Crystal & Symmetry & Case & Functional & Result & experiment \\
\hline
monoclinic H2 O3 P1 Rb1 Se1 & Cm & - & r2SCAN meta-GGA & absolute value of eQV_zz/h at the hydrogen nucleus 0.170 MHz; highest-frequency H NQR line 0.132 MHz; electric field gradient Vzz at P -3.93 ×10²¹ V/m²; ηQ(P) 0.47; electric field gradient Vzz at Se 46.0 ×10²¹ V/m²; ηQ(Se) 0.02 & - \\
hexagonal Sc8 Te1 & P-62m & - & r2SCAN meta-GGA & median phonon energy weighted by contribution to the resistivity at 77 K 13 meV & - \\
cubic Rh (100) on a cubic FeSi (100) substrate & - & - & r²SCAN+rVV10 & minimum interfacial distance 2.19 Å; interfacial dipole 0.510 eV & - \\
MgAl2O4 & R-3 & - & r²SCAN, Reuss's bound at 300 K & bulk modulus in the Reuss approximation at room temperature from the r2SCAN meta-GGA 136.4 GPa & MgAl2O4 (spinel, Fd-3m): bulk modulus = 197.9 GPa (298 K, adiabatic) \\
trigonal In2 O4 W1 & P-3m1 & - & HSE06 hybrid DFT & calculated smallest valence-to-conduction band separation at the same k-point 3.24 eV; calculated band gap with SOC 2.72 eV & - \\
chalcostibite-type CuSbSe2 & - & neutral V(Sb), Sb-rich & r²SCAN+rVV10 & energy of formation 1.2 eV & - \\
Y4Zr3O12 & P-1 & H substituting for O (site 1 of 6), 1 in 24 & HSE06 hybrid DFT & calculated largest gap near EF 4.076 eV; calculated highest occupied to lowest unoccupied eigenvalue gap 1.428 eV; total spin moment per cell 1 Bohr magnetons; maximum atom-resolved spin moment 0.207 Bohr magnetons & - \\
NaLi5Br2I4 & Cmmm & - & AM05 & orientationally averaged electronic relative permittivity εr,∞ 3.743; n∞ (orientational average) 1.935 & - \\